P-type transport in MgCd$_3$O$_4$ [Cmmm] was studied in HSE06 + spin-orbit coupling, where its Seebeck coefficient S at room temperature and doping concentration 1e+18 cm⁻³ equals 662 μV/K, its Seebeck coefficient S at room temperature and doping concentration 1e+19 cm⁻³ equals 466 μV/K, its Seebeck coefficient S at room temperature and doping concentration 1e+20 cm⁻³ equals 280 μV/K and its Seebeck coefficient S at room temperature and doping concentration 1e+21 cm⁻³ equals 128 μV/K.